[HSE06] Cd5 O6 Zn1(11-1) surface (C2/m), O termination above 2 Cd, from the bulk band edges: surface ionization energy = 5.87 eV
[r2SCAN] Pd3 Sb1 Te1 (Pmc2_1): nearest neighbours (Pd–Sb) = 2.60 Å, nearest neighbours (Pd–Te) = 2.65 Å
[r2SCAN] Ni2 Sc3 Y1 (Pmc2_1): nearest neighbours (Sc–Ni) = 2.53 Å, nearest neighbours (Y–Ni) = 2.82 Å
[HSE06 + SOC] AuGe2S2 (C2/m): undoped Seebeck coefficient (best conducting, 300 K) = 16 μV/K, undoped Seebeck coefficient (best conducting, 600 K) = 21 μV/K, undoped Seebeck coefficient (best conducting, 900 K) = 22 μV/K, undoped Seebeck coefficient (second, 300 K) = 13 μV/K, undoped Seebeck coefficient (second, 600 K) = 21 μV/K, undoped Seebeck coefficient (second, 900 K) = 21 μV/K
[r²SCAN+DMFT at 600 K with a fixed double counting] Ir1 Mn5 (Cmmm), double counting: fixed, bands: r2scan, kelvin: 600: magnetic ions' share of the states at the poorer edge of the gap by DMFT, taken as 0 if there is no gap or a wide band sets it = 0.00 %, mean lasting moment of the Mn atoms by DMFT = 2.77 μB
[r²SCAN+rVV10 shifted to the HSE06 gap] β-K2SO4-type rubidium zinc bromide: onset of direct absorption at 1 per μm = 5.05 eV, calculated onset above band gap = 0.09 eV, onset of direct absorption at 10 per μm = 5.75 eV, direct absorption at 589 nm = 0.00 per μm, efficiency of an ideal solar cell 0.5 μm thick by direct absorption = 0.0 %
[r2SCAN] AgSe (Cmcm): energy of formation = -0.07 eV per atom
[r2SCAN] Co5 P2 Y1 (Immm) (remark: metallic, and in good metals electrons carry most of the heat): bulk over shear modulus = 1.68, longitudinal sound speed = 6.46 km/s, transverse sound speed = 3.72 km/s, mean sound speed = 4.14 km/s, Debye temperature = 531 K, minimum lattice thermal conductivity = 1.4 W/(m K)
[r²SCAN+rVV10 shifted to the HSE06 gap] C12H8N2O4Zn (Fdd2): refractive index at 589 nm (along a) = 1.79, refractive index at 589 nm (along b) = 1.85, refractive index at 589 nm (along c) = 1.65
[r2SCAN] Al1 Pd1 Sc2 (P4/mmm): states at the Fermi level = 0.40 per eV per atom
[r²SCAN+rVV10] Cr2 Li1 Se6 Ti1 (P-3m1), neutral lithium vacancy, at the Li-rich extreme: unrelaxed formation energy = 2.46 eV, change of net moment = 0.8 μB
[r²SCAN+U] PbCd2Ni6Te3O18 (P63/m): mean electron mass = 0.65 electron masses
[r2SCAN] Ag1 Si1 Yb1 (P-62m): field gradient Vzz (Ag) = 1.72 ×10²¹ V/m², field gradient's asymmetry (Ag) = 0.52
[HSE06] zinc-blende AlAs (F-43m), Be on Al's site next to a vacancy of As (remark: shallow levels aren't counted): highest stable charge = 2 e
[PBEsol] Al1 Li2 S2 Se2 Y1 (C2): bulk modulus = 36 GPa
[r2SCAN] As1 Ca2 P1 Pb1 Sn1 (P4mm), SL with (m, n) = (1, 1): volume = 27.3 Å³ per atom
[LDA] TaC2 (P6/mmm): density of states within about 0.2 eV of the Fermi level = 0.446 states/eV per atom, mean Fermi velocity = 8.071 10⁵ m/s
[r²SCAN with HSE06 band edges] BaB2Se6 (Cmce), Se vacancy, site 16g at 0.21 0.19 0.59, in the growth that favours it most (remark: further charges may be stable): formation energy with Fermi level in mid gap = 1.07 eV
[r²SCAN with HSE06 band edges] rutile tin(IV) oxide (P4_2/mnm), nickel dopant on a tin site: emission width at 300 K (hole capture at charge -1) = 0.52 eV
[PBEsol] Co1 Ge4 Pd1 (R-3m), under biaxial strain of -1% in the (0001) plane: volume = 16.0 Å³ per atom
[MGGAC] xifengite (Fe5Si3): density of states within about 0.4 eV of the Fermi level = 0.663 states/eV per atom, spin polarisation near the Fermi level = -61.40 %, largest spin moment on one atom = 2.365 μB [measured: ordered moment 1.55 μB (Mn5Si3 type, for Fe, other of two inequivalent Fe sites)]
[r²SCAN+U] Ba6 Mo3 O14 (P3): gap slope with pressure = -42.5 meV/GPa, calculated gap slope with log volume = 2.02 eV, calculated least direct gap slope with log volume = 1.98 eV, log moment slope with log volume = 0.04, hydrostatic bulk modulus = 47.6 GPa
[r²SCAN+rVV10 shifted to the HSE06 gap] Au1 Br2 Rb1 (R-3m): refractive index at 589 nm (across c) = 1.56, refractive index at 589 nm (along c) = 1.79
[r2SCAN] Au3 Ba4 Sr1 (Cc): plasma frequency = 1.62 eV, rms Fermi velocity = 2.69 ×10⁵ m/s, resistivity times mean free path = 54.3 ×10⁻¹⁶ Ω m², lowest plasma frequency = 1.39 eV, highest plasma frequency = 1.92 eV, resistivity times mean free path along best axis = 39.0 ×10⁻¹⁶ Ω m²
[r2SCAN] HfAuGa (F-43m): energy above hull = 15 meV/atom, cohesive energy = 4.78 eV/atom, density = 12.26 g/cm³, formation energy with spin-orbit coupling = -0.620 eV/atom
[r2SCAN] Ba1 Dy2 O5 Pd1 (P4/mbm): rms displacement along one axis at 298 K (Ba) = 0.082 Å, rms displacement along one axis at 298 K (Dy) = 0.064 Å, rms displacement along one axis at 298 K (Pd) = 0.058 Å, rms displacement along one axis at 298 K (O) = 0.088 Å
[r2SCAN] alpha-NaAlO2 (R-3m): volume = 9.4 Å³ per atom
[PET-OMat-S (machine-learned potential)] Hf1 Mg3 Pd4 (P4/mmm): bulk modulus = 94 GPa
[r2SCAN] Ag8 Ga1 Mg2 (C2/m): absorption of a small sphere in water (400 to 700 nm) = 20 μm²/μm³, absorption of a small sphere in water (700 to 1350 nm) = 1.5 μm²/μm³
[HSE06] Ba0.25Sr0.75MoO4 (I4_1/a), configurationally random alloy: calculated band gap = 5.33 eV
[r²SCAN+rVV10 with HSE06 band edges] tetragonal CuGaSe2 (101)/hexagonal BN (0001) heterostructure: valence offset (film less substrate) = 1.30 eV, conduction offset (film less substrate) = -2.85 eV
[r²SCAN+rVV10 shifted to the HSE06 gap] Br6 Cd1 Cs1 Pd1 (C2): refractive index at 589 nm (at 3° from c) = 2.18, refractive index at 589 nm (nearly perpendicular to the bc plane) = 2.24, refractive index at 589 nm (along b) = 2.29